As measured, TiN (Fm-3m) has a superconducting temperature of 4.86 K. Within anisotropic Eliashberg theory in r²SCAN, rocksalt TiN is found to have an anisotropic Eliashberg Tc (r2SCAN) of 12.1 K.